Simulation summary

| formula | space group | theory | result |
|---|---|---|---|
| NbRb₂F₂Br₄ | C2/m, monoclinic | PET-MAD-S 1.6 (machine-learned potential) | cell volume V (18 atoms) 544.6 Å³ |
| CuAgIrRu | P3m1, trigonal | DFT-PBEsol | cell volume V 55.89 Å³; number of atoms in the cell 4 |
| Cu₄ScY₃Ge₂Si₂ | Cmc2₁, orthorhombic | r2SCAN+rVV10 | cell volume V (48 atoms) 849.1 Å³ |
| MoTiW₂S₈ | P3m1, trigonal | rev-vdW-DF2 | cell volume V (Z = 1) 218.6 Å³ |